Calculated properties

hexagonal Y₂VB₆ [#191] by DFT-r2SCAN => volume 10.7 Å³ per atom